LAK run on Ba2YInSe5 [Cmc21] finished: theoretical excess of the least direct gap over the band gap in LAK = 0.00 eV
LAK run on InSiTe3 [R-3] finished: theoretical excess of the least direct gap over the band gap in LAK = 0.02 eV
LAK run on LaThPS3 [P21/m] finished: theoretical excess of the least direct gap over the band gap in LAK = 0.03 eV
LAK run on Cs2HgCl2 [P4/nmm] finished: theoretical excess of the least direct gap over the band gap in LAK = 1.30 eV